Computed values

Ca5Ag2In in I4/mcm
functional: r2SCAN
E above hull: 0.0 meV per atom
E$_{coh}$ per atom: 2.68 eV per atom
electronic density of states at the Fermi level N(E$_F$): 0.57 per eV per atom
bare Sommerfeld coefficient: 10.72 mJ/(mol K²)
mass density: 3.63 g/cm3

SrBa$_3$B$_{24}$ in P4/mmm
functional: r2SCAN
E above hull: 2 meV per atom
E$_{coh}$ per atom: 6.10 eV per atom
electronic density of states at the Fermi level N(E$_F$): 0.01 per eV per atom
bare Sommerfeld coefficient: 0.6 mJ/(mol K²)
mass density: 4.11 g/cm3

AlAg$_5$Ca$_6$ in Immm
functional: r2SCAN
E above hull: 43 meV per atom
E$_{coh}$ per atom: 2.80 eV per atom
electronic density of states at the Fermi level N(E$_F$): 0.64 per eV per atom
bare Sommerfeld coefficient: 18.1 mJ/(mol K²)
mass density: 4.44 g/cm3

SnAl$_4$In$_3$Ba$_2$ in P-4m2
functional: r2SCAN
E above hull: 42 meV per atom
E$_{coh}$ per atom: 3.26 eV per atom
electronic density of states at the Fermi level N(E$_F$): 0.23 per eV per atom
bare Sommerfeld coefficient: 5.4 mJ/(mol K²)
mass density: 5.22 g/cm3
formation energy per atom including spin-orbit coupling: -0.370 eV per atom

Mn$_4$Cu$_3$SrO$_{12}$ in Im-3
functional: r2SCAN+U
E above hull: 16 meV per atom
electronic density of states at the Fermi level N(E$_F$): 0.02 per eV per atom
bare Sommerfeld coefficient: 1.0 mJ/(mol K²)
mass density: 6.02 g/cm3

Zr6AuIn in P4/mmm
functional: r2SCAN
E above hull: 55 meV per atom
E$_{coh}$ per atom: 5.28 eV per atom
electronic density of states at the Fermi level N(E$_F$): 0.88 per eV per atom
bare Sommerfeld coefficient: 16.56 mJ/(mol K²)
mass density: 8.27 g/cm3
formation energy per atom including spin-orbit coupling: -0.295 eV per atom

Pd$_2$NiZr in P4/mmm
functional: r2SCAN
E above hull: 71 meV per atom
E$_{coh}$ per atom: 5.28 eV per atom
electronic density of states at the Fermi level N(E$_F$): 0.24 per eV per atom
bare Sommerfeld coefficient: 2.28 mJ/(mol K²)
mass density: 10.04 g/cm3

Ti$_2$Ce$_2$O$_5$S$_2$ in I4/mmm
functional: r2SCAN
E above hull: 0.0 meV per atom
E$_{coh}$ per atom: 6.57 eV per atom
electronic density of states at the Fermi level N(E$_F$): 0.38 per eV per atom
bare Sommerfeld coefficient: 9.9 mJ/(mol K²)
mass density: 4.97 g/cm3

NbZr$_2$Se$_4$ in C2/m
functional: r2SCAN
E above hull: 79 meV per atom
E$_{coh}$ per atom: 5.31 eV per atom
electronic density of states at the Fermi level N(E$_F$): 0.33 per eV per atom
bare Sommerfeld coefficient: 5.46 mJ/(mol K²)
mass density: 6.29 g/cm3

DyNiSi2 in Cmcm
functional: r2SCAN
E above hull: 0.0 meV per atom
electronic density of states at the Fermi level N(E$_F$): 0.34 per eV per atom
bare Sommerfeld coefficient: 3.20 mJ/(mol K²)
mass density: 7.19 g/cm3

Ca4AuBiO in I4mm
functional: r2SCAN+rVV10
E above hull: 91 meV per atom
E$_{coh}$ per atom: 4.09 eV per atom
electronic density of states at the Fermi level N(E$_F$): 0.24 per eV per atom
bare Sommerfeld coefficient: 3.92 mJ/(mol K²)
mass density: 5.53 g/cm3
formation energy per atom including spin-orbit coupling: -1.509 eV per atom

InZn$_2$Sc$_2$ in P4/mbm
functional: r2SCAN
E above hull: 9 meV per atom
E$_{coh}$ per atom: 3.14 eV per atom
electronic density of states at the Fermi level N(E$_F$): 0.55 per eV per atom
bare Sommerfeld coefficient: 6.45 mJ/(mol K²)
mass density: 5.78 g/cm3

FeTa$_4$Ge in P4/mcc
functional: r2SCAN
E above hull: 44 meV per atom
E$_{coh}$ per atom: 6.93 eV per atom
electronic density of states at the Fermi level N(E$_F$): 0.57 per eV per atom
bare Sommerfeld coefficient: 8.04 mJ/(mol K²)
mass density: 14.45 g/cm3
formation energy per atom including spin-orbit coupling: -0.216 eV per atom

Mg$_{24}$Lu$_5$ in I-43m
functional: r2SCAN
E above hull: 0.0 meV per atom
E$_{coh}$ per atom: 2.19 eV per atom
electronic density of states at the Fermi level N(E$_F$): 0.59 per eV per atom
bare Sommerfeld coefficient: 40.3 mJ/(mol K²)
mass density: 3.52 g/cm3

FeZr$_3$ in Immm
functional: r2SCAN
E above hull: 114 meV per atom
E$_{coh}$ per atom: 5.39 eV per atom
electronic density of states at the Fermi level N(E$_F$): 0.85 per eV per atom
bare Sommerfeld coefficient: 8.04 mJ/(mol K²)
mass density: 6.85 g/cm3

AlMo$_2$TiC$_2$ in P6$_3$/mmc
functional: r2SCAN
E above hull: 5 meV per atom
E$_{coh}$ per atom: 6.31 eV per atom
electronic density of states at the Fermi level N(E$_F$): 0.48 per eV per atom
bare Sommerfeld coefficient: 6.78 mJ/(mol K²)
mass density: 6.67 g/cm3

In$_2$ZnMg in R-3m
functional: r2SCAN
E above hull: 101 meV per atom
E$_{coh}$ per atom: 2.00 eV per atom
electronic density of states at the Fermi level N(E$_F$): 0.31 per eV per atom
bare Sommerfeld coefficient: 2.92 mJ/(mol K²)
mass density: 6.04 g/cm3

GdUIr2 in P21/m
functional: r2SCAN
E above hull: 0.0 meV per atom
E$_{coh}$ per atom: 6.73 eV per atom
electronic density of states at the Fermi level N(E$_F$): 0.67 per eV per atom
bare Sommerfeld coefficient: 6.36 mJ/(mol K²)
mass density: 15.09 g/cm3
formation energy per atom including spin-orbit coupling: -0.808 eV per atom

SnAgSb in F-43m
functional: r2SCAN+rVV10
E above hull: 132 meV per atom
E$_{coh}$ per atom: 3.02 eV per atom
electronic density of states at the Fermi level N(E$_F$): 0.22 per eV per atom
bare Sommerfeld coefficient: 1.59 mJ/(mol K²)
mass density: 7.46 g/cm3
formation energy per atom including spin-orbit coupling: 0.126 eV per atom

CaPtZn in P-62m
functional: r2SCAN
E above hull: 40 meV per atom
E$_{coh}$ per atom: 3.90 eV per atom
electronic density of states at the Fermi level N(E$_F$): 0.28 per eV per atom
bare Sommerfeld coefficient: 1.95 mJ/(mol K²)
mass density: 8.50 g/cm3
formation energy per atom including spin-orbit coupling: -0.785 eV per atom

BiAg$_2$BaAs in P4/nmm
functional: r2SCAN+rVV10
E above hull: 20 meV per atom
E$_{coh}$ per atom: 3.38 eV per atom
electronic density of states at the Fermi level N(E$_F$): 0.25 per eV per atom
bare Sommerfeld coefficient: 3.00 mJ/(mol K²)
mass density: 8.21 g/cm3
formation energy per atom including spin-orbit coupling: -0.538 eV per atom

Ag$_2$Mg$_5$La in Immm
functional: r2SCAN
E above hull: 18 meV per atom
E$_{coh}$ per atom: 2.45 eV per atom
electronic density of states at the Fermi level N(E$_F$): 0.56 per eV per atom
bare Sommerfeld coefficient: 10.56 mJ/(mol K²)
mass density: 4.19 g/cm3

FeVNb in Amm2
functional: r2SCAN
E above hull: 6 meV per atom
E$_{coh}$ per atom: 5.33 eV per atom
electronic density of states at the Fermi level N(E$_F$): 0.66 per eV per atom
bare Sommerfeld coefficient: 4.65 mJ/(mol K²)
mass density: 7.70 g/cm3

ZnSc$_3$C in R-3c
functional: r2SCAN
E above hull: 0.0 meV per atom
E$_{coh}$ per atom: 4.76 eV per atom
electronic density of states at the Fermi level N(E$_F$): 0.89 per eV per atom
bare Sommerfeld coefficient: 10.55 mJ/(mol K²)
mass density: 3.94 g/cm3

Ga$_2$Pt$_2$La in I4/mmm
functional: r2SCAN
E above hull: 29 meV per atom
E$_{coh}$ per atom: 5.24 eV per atom
electronic density of states at the Fermi level N(E$_F$): 0.61 per eV per atom
bare Sommerfeld coefficient: 7.20 mJ/(mol K²)
mass density: 11.19 g/cm3
formation energy per atom including spin-orbit coupling: -1.028 eV per atom

Al$_3$AgFe$_2$ in P4/mmm
functional: r2SCAN
E above hull: 66 meV per atom
E$_{coh}$ per atom: 3.98 eV per atom
electronic density of states at the Fermi level N(E$_F$): 0.48 per eV per atom
bare Sommerfeld coefficient: 6.78 mJ/(mol K²)
mass density: 6.20 g/cm3

GaRh$_6$Cr in P4/mmm
functional: r2SCAN
E above hull: 24 meV per atom
E$_{coh}$ per atom: 5.11 eV per atom
electronic density of states at the Fermi level N(E$_F$): 0.83 per eV per atom
bare Sommerfeld coefficient: 15.68 mJ/(mol K²)
mass density: 11.28 g/cm3

Cu$_3$Sc in Pmmn
functional: r2SCAN
E above hull: 35 meV per atom
E$_{coh}$ per atom: 4.12 eV per atom
electronic density of states at the Fermi level N(E$_F$): 0.42 per eV per atom
bare Sommerfeld coefficient: 3.92 mJ/(mol K²)
mass density: 7.05 g/cm3

LaNi5Si3 in Cmcm
functional: r2SCAN
E above hull: 0.0 meV per atom
E$_{coh}$ per atom: 5.28 eV per atom
electronic density of states at the Fermi level N(E$_F$): 0.42 per eV per atom
bare Sommerfeld coefficient: 9.00 mJ/(mol K²)
mass density: 6.84 g/cm3

Zn$_3$Pt$_4$MgCa$_2$ in P-4m2
functional: r2SCAN
E above hull: 54 meV per atom
E$_{coh}$ per atom: 4.09 eV per atom
electronic density of states at the Fermi level N(E$_F$): 0.33 per eV per atom
bare Sommerfeld coefficient: 7.7 mJ/(mol K²)
mass density: 9.58 g/cm3
formation energy per atom including spin-orbit coupling: -0.756 eV per atom

Zn$_2$Au$_2$MgY in P-3m1
functional: r2SCAN
E above hull: 0.0 meV per atom
E$_{coh}$ per atom: 3.21 eV per atom
electronic density of states at the Fermi level N(E$_F$): 0.42 per eV per atom
bare Sommerfeld coefficient: 5.88 mJ/(mol K²)
mass density: 9.33 g/cm3
formation energy per atom including spin-orbit coupling: -0.629 eV per atom

ZnAuPt$_2$ in P4/mmm
functional: r2SCAN
E above hull: 34 meV per atom
E$_{coh}$ per atom: 4.37 eV per atom
electronic density of states at the Fermi level N(E$_F$): 0.35 per eV per atom
bare Sommerfeld coefficient: 3.32 mJ/(mol K²)
mass density: 17.76 g/cm3
formation energy per atom including spin-orbit coupling: -0.284 eV per atom